Computed values

r²SCAN+SOC predicts that rhombohedral LaNiO3 (uniaxial strain ε = +2.4% along [1-100]) (remark: doubtful: the differences between the cells may be largely numerical noise or rounding) has an electronic DOS in a window of about ±0.2 eV centered on the Fermi energy of 0.294 states/eV per atom.
vdW-DF2 gives intermetallic TiNb5Al2 (P-4m2, no. 115) an electronic DOS in a window of about ±0.2 eV centered on the Fermi energy of 1.657 states/eV per atom.
OFR2 predicts that Y2InGa2P5 (I4mm) has an electronic DOS in a window of about ±0.2 eV centered on the Fermi energy of 0.329 states/eV per atom.
PBEsol gives intermetallic Co3Cu3Sn2 (Pmmm, no. 47) (uniaxial strain ε = +2% along [010]) an electronic DOS in a window of about ±0.2 eV centered on the Fermi energy of 1.013 states/eV per atom, a spin polarisation in the vicinity of the Fermi level of -46.11 %, a max. atomic spin moment m_s of 0.930 μB, a strain energy E_s of 1.814 meV/atom and a σ (uniaxial, tension positive) of 1.993 GPa.
HSEsol gives SrC6 (R-3m) an electronic DOS in a window of about ±0.2 eV centered on the Fermi energy of 0.194 states/eV per atom, a G_H of 102.3 GPa, an E_VRH of 252.3 GPa, a second-order elastic constant C11 of 722.0 GPa, a second-order elastic constant C12 of 102.0 GPa and a second-order elastic constant C13 of 37.11 GPa.
HSE12s gives intermetallic MgLuCu3Ag (R3m, no. 160) an electronic DOS in a window of about ±0.2 eV centered on the Fermi energy of 0.403 states/eV per atom.
HSE06 predicts that Ti6ZnAs2 (P-62m) has an electronic DOS in a window of about ±0.2 eV centered on the Fermi energy of 0.539 states/eV per atom, a G_H of 80.68 GPa, an E_VRH of 204.2 GPa, a second-order elastic constant C11 of 264.9 GPa, a second-order elastic constant C12 of 95.15 GPa and a second-order elastic constant C13 of 104.7 GPa.
HSE06 predicts that CoSbTe (Pmn21, no. 31) has an electronic DOS in a window of about ±0.2 eV centered on the Fermi energy of 0.114 states/eV per atom.
r2SCAN predicts that the intermetallic PdZn3(111) surface (Pm-3m, no. 221) (8.8 Å thick layer) has an electronic DOS in a window of about ±0.2 eV centered on the Fermi energy of 0.436 states/eV per atom.
MGGAC gives intermetallic Zr2AuGa3 (R-3m, no. 166) (under biaxial strain of +2.4% in the (11-20) plane) an electronic DOS in a window of about ±0.2 eV centered on the Fermi energy of 0.504 states/eV per atom.
SCAN+rVV10 predicts that intermetallic NiCu6 (R-3m, no. 166) has an electronic DOS in a window of about ±0.2 eV centered on the Fermi energy of 0.366 states/eV per atom.
HSE12s predicts that the Y3RhPd2In2Sn(010) surface (Amm2, no. 38) (13.2 Å thick layer) has an electronic DOS in a window of about ±0.2 eV centered on the Fermi energy of 0.537 states/eV per atom.
vdW-DF2 predicts that monostrontium ruthenate (P63mc, no. 186) (15 GPa) has an electronic DOS in a window of about ±0.2 eV centered on the Fermi energy of 0.737 states/eV per atom.
HISS gives Ni2C (P-62m) an electronic DOS in a window of about ±0.2 eV centered on the Fermi energy of 0.230 states/eV per atom.
r2SCAN gives intermetallic LaSc2Al3 (P4/mmm, no. 123) an electronic DOS in a window of about ±0.2 eV centered on the Fermi energy of 0.487 states/eV per atom, a direction-averaged ω_p of 3.290 eV, an in-plane Drude plasma frequency of 3.744 eV, a free-carrier plasma energy in the c direction of 2.108 eV, a direction-averaged resistivity scaling figure of merit (ρ_0λ) of 19.94 10⁻¹⁶ Ω m² and a product of resistivity and electron mean free path in the ab plane of 15.59 10⁻¹⁶ Ω m².
r2SCAN gives Cu3GeS4 (I-42m, no. 121) an electronic DOS in a window of about ±0.2 eV centered on the Fermi energy of 0.574 states/eV per atom.
r2SCAN predicts that intermetallic BaAg2Al3 (P6/mmm, no. 191) has an electronic DOS in a window of about ±0.2 eV centered on the Fermi energy of 0.342 states/eV per atom, a direction-averaged ω_p of 5.114 eV, an in-plane Drude plasma frequency of 5.013 eV, a free-carrier plasma energy in the c direction of 5.311 eV, a direction-averaged resistivity scaling figure of merit (ρ_0λ) of 16.00 10⁻¹⁶ Ω m² and a product of resistivity and electron mean free path in the ab plane of 16.09 10⁻¹⁶ Ω m².
WC predicts that B11 TiCu (under biaxial strain of +1.2% in the (100) plane) has an electronic DOS in a window of about ±0.2 eV centered on the Fermi energy of 0.628 states/eV per atom and a Fermi velocity averaged over the Fermi surface of 3.834 10⁵ m/s.
rSCAN predicts that CaY2InC (calcium yttrium indium carbide) (P4/mmm, no. 123) has an electronic DOS in a window of about ±0.2 eV centered on the Fermi energy of 0.814 states/eV per atom.
r2SCAN predicts that the intermetallic Ca3Mg2In2(010) surface (Immm, no. 71) (10.0 Å thick layer) has an electronic DOS in a window of about ±0.2 eV centered on the Fermi energy of 0.786 states/eV per atom.
r2SCAN gives intermetallic HfScZnGa (F-43m, no. 216) an electronic DOS in a window of about ±0.2 eV centered on the Fermi energy of 0.422 states/eV per atom and a Fermi velocity averaged over the Fermi surface of 3.388 10⁵ m/s.
rVV10 predicts that LaCoGe (P4/nmm) (-1.5% biaxial strain in the (001) plane) has an electronic DOS in a window of about ±0.2 eV centered on the Fermi energy of 0.615 states/eV per atom, a spin polarisation in the vicinity of the Fermi level of 29.26 %, a max. atomic spin moment m_s of 0.484 μB, a magnetocrystalline anisotropy energy E_MCA (positive favors an easy axis) of -0.024 meV/atom, a magnetocrystalline anisotropy energy density (positive for an easy axis) of -0.183 MJ/m³ and an orbital magnetic moment of the most magnetic element of 0.021 μB.
revTPSS predicts that intermetallic SrY3Zn2 (P4/mmm, no. 123) (with the lattice vectors of SrCa3Zn2) has an electronic DOS in a window of about ±0.2 eV centered on the Fermi energy of 1.488 states/eV per atom.
r²SCAN+rVV10 predicts that the intermetallic CrNi5Zn4(110) surface (P4/mmm, no. 123) (3.6 Å thick layer) has an electronic DOS in a window of about ±0.2 eV centered on the Fermi energy of 0.869 states/eV per atom.
vdW-DF3-opt1 gives intermetallic Sr6Pt2Au (P-31m, no. 162) an electronic DOS in a window of about ±0.2 eV centered on the Fermi energy of 0.499 states/eV per atom.
HSE06 gives epsilon-FeSi-type nickel monosilicide an electronic DOS in a window of about ±0.2 eV centered on the Fermi energy of 0.227 states/eV per atom.
r2SCAN gives TiZrMoSi6 (titanium zirconium molybdenum silicide) (P2, no. 3) an electronic DOS in a window of about ±0.2 eV centered on the Fermi energy of 0.251 states/eV per atom.
r2SCAN predicts that HfTi2Cr2N5 (hafnium titanium chromium nitride) (R3m, no. 160) (under biaxial strain of +2.4% in the (0001) plane) has an electronic DOS in a window of about ±0.2 eV centered on the Fermi energy of 0.266 states/eV per atom, a spin polarisation in the vicinity of the Fermi level of -11.11 %, a max. atomic spin moment m_s of 2.553 μB, a strain energy E_s of 19.05 meV/atom and an average of the two in-plane principal stresses (tension taken as positive) of 12.67 GPa.
r2SCAN gives Sc2Au4Cu2B (scandium gold copper boride) (I4/mmm, no. 139) an electronic DOS in a window of about ±0.2 eV centered on the Fermi energy of 0.447 states/eV per atom.
SOGGA predicts that HfNiGe2 (hafnium nickel germanide) (P4/nmm, no. 129) has an electronic DOS in a window of about ±0.2 eV centered on the Fermi energy of 0.591 states/eV per atom.
AM05 gives intermetallic Mo3Fe (Pm-3n, no. 223) an electronic DOS in a window of about ±0.2 eV centered on the Fermi energy of 0.909 states/eV per atom and a max. atomic spin moment m_s of 1.734 μB.
PBEsol gives ScCr2Ge2 (scandium chromium germanide) (I4/mmm, no. 139) an electronic DOS in a window of about ±0.2 eV centered on the Fermi energy of 0.513 states/eV per atom and a max. atomic spin moment m_s of 1.782 μB.